Within r²SCAN, AgTi2(PO4)3 (R-3c) is found to have an E above hull of 0.0 meV per atom, a cohesive energy of 5.72 eV atom⁻¹ and a calculated density of 3.49 g cm⁻³.